Computed values

Crystal, Symmetry, System, Theory, Thermoelectric power at 600 K and a carrier density of 1e+18 cm⁻³ [μV K⁻¹], Thermoelectric power at 600 K and a carrier density of 1e+19 cm⁻³ [μV K⁻¹], Thermoelectric power at 600 K and a carrier density of 1e+20 cm⁻³ [μV K⁻¹], Thermoelectric power at 600 K and a carrier density of 1e+21 cm⁻³ [μV K⁻¹]
La3SbS6, Cmc2_1, mobile electrons, HSE06 + spin-orbit coupling, -662, -464, -268, -86